Simulation summary

When Ba2AuIn4Ge3 (P-4m2) is calculated with r2SCAN, the density of states within about 0.4 eV of the Fermi level is 0.356 states/eV per atom.

When the point defect V_La (q = 0) in tetragonal LaRhSiN (P4/nmm) (32 atoms/cell) is calculated with HISS, the density of states within about 0.4 eV of the Fermi level is 0.250 states/eV per atom.

We ran LDA on Al substituting for Sn (next to 3 S and 3 Te) in Sn2S3Te (P3m1) (1 in 8) and found that its density of states within about 0.4 eV of the Fermi level is 0.235 states/eV per atom.

We ran LDA on hexagonal W3TaS8 (P-6m2) and found that its density of states within about 0.4 eV of the Fermi level is 0.188 states/eV per atom.

When vanadium on the zirconium site (next to 4 S and 2 Te) in monoclinic ordered Hf0.5Zr0.5S1.75Te0.25 (Pm) (1 out of 4) is calculated with HSE06+D3(BJ), the density of states within about 0.4 eV of the Fermi level is 0.071 states/eV per atom, the spin polarisation near the Fermi level is 28.21 %, the net spin moment of the cell is 1.691 μB and the largest spin moment on one atom is 1.750 μB.

We ran HSE06 on the point defect Nb_Ta (q = 0) (next to 8 W) in trigonal ordered Ta0.75Nb0.25W2 (P3m1) (36 atoms/cell) and found that its density of states within about 0.4 eV of the Fermi level is 0.429 states/eV per atom.

We ran r2SCAN on the point defect P_C (site 4 of 6) in orthorhombic ordered NbW1.5Mo0.5C3 (Pmm2) (16.7% P substitution) and found that its density of states within about 0.4 eV of the Fermi level is 0.338 states/eV per atom.

When a neutral W-on-Ta antisite (14-fold site) in Ta2NbW4 (Cm) (28-atom cell) is calculated with HSE06, the density of states within about 0.4 eV of the Fermi level is 0.514 states/eV per atom.

We ran HISS on orthorhombic La2Pd2Cu (Immm) and found that its density of states within about 0.4 eV of the Fermi level is 0.564 states/eV per atom.

When orthorhombic Lu2AuCu (Pmc21) is calculated with LDA (VWN), the density of states within about 0.4 eV of the Fermi level is 0.712 states/eV per atom.

We ran PBEsol on orthorhombic ordered Ba0.5Sr0.5Ag2GeSi (Amm2) and found that its density of states within about 0.4 eV of the Fermi level is 0.347 states/eV per atom, its shear modulus (Hill average) is 40.66 GPa, its Young's modulus (Hill average) is 103.5 GPa, its highest zone-centre vibration of the computed cell is 315.4 cm⁻¹, its energy of mixing from SrAg2GeSi and BaAg2GeSi in the I4mm structure is 3.615 meV/atom and its Poisson's ratio (Hill average) is 0.272.

We ran r2SCAN on the point defect Mg_Zn (q = 0) in tetragonal ordered Mg0.8Zn0.2Cu (P4/mmm) (40 atoms/cell) and found that its density of states within about 0.4 eV of the Fermi level is 0.275 states/eV per atom.

We ran PBEsol on BaSr3Cu4Sb4 (C2/m) and found that its density of states within about 0.4 eV of the Fermi level is 0.221 states/eV per atom, its highest zone-centre vibration of the computed cell is 191.4 cm⁻¹ and its energy of mixing from BaCuSb and SrCuSb in the P63/mmc structure is 3.651 meV/atom.

When the point defect Ag_Mg in tetragonal MgZrIn6 (P4/mmm) (1 out of 4) is calculated with PBEsol, the density of states within about 0.4 eV of the Fermi level is 0.474 states/eV per atom.

We ran AM05 on tetragonal Fe6PtNi (P4/mmm) (P4/mmm site ordering, fraction of unlike pairs = 67%) and found that its density of states within about 0.4 eV of the Fermi level is 0.997 states/eV per atom, its spin polarisation near the Fermi level is -50.38 % and its largest spin moment on one atom is 2.696 μB.

We ran PBEsol on tetragonal Ti5Al11 (P4mm) and found that its density of states within about 0.4 eV of the Fermi level is 0.476 states/eV per atom.

When trigonal W3VS6Se2 (P3m1) (P = 4 GPa) is calculated with r2SCAN+D3(BJ)-ATM, the density of states within about 0.4 eV of the Fermi level is 0.092 states/eV per atom, the spin polarisation near the Fermi level is -49.55 % and the largest spin moment on one atom is 0.831 μB.

We ran HISS on Cu9Hg2Ge (P4/mmm) (on the lattice of Cu9Zn2Ge) and found that its density of states within about 0.4 eV of the Fermi level is 0.173 states/eV per atom.

We ran r2SCAN+SOC on the point defect Sb_Cu in cubic Pt7Cu (Fm-3m) (1 out of 4) (remark: doubtful) and found that its density of states within about 0.4 eV of the Fermi level is 1.018 states/eV per atom.

We ran HSE06 on the point defect Sb_Ge (site 2 of 2) in tetragonal ordered Ba0.5Ca0.5RhGe (P4mm) (1 out of 8) (remark: doubtful: the average over energy may be far from the value at the Fermi level itself, and can even change the other way) and found that its density of states within about 0.4 eV of the Fermi level is 0.380 states/eV per atom.

We ran HSEsol on W2RhAg (P4/mmm) and found that its density of states within about 0.4 eV of the Fermi level is 0.639 states/eV per atom.

When the point defect Sn_Ge in cubic Y4Ir7Ge6 (Im-3m) (8.33% Sn substitution) is calculated with PBEsol, the density of states within about 0.4 eV of the Fermi level is 0.380 states/eV per atom.

We ran TM on the point defect Si_Bi (site 2 of 3) in tetragonal La2RhBi4 (P-4m2) (1 out of 16) and found that its density of states within about 0.4 eV of the Fermi level is 0.700 states/eV per atom.

When hexagonal MgYAg (P-62m) is calculated with PBEsol, the density of states within about 0.4 eV of the Fermi level is 0.852 states/eV per atom.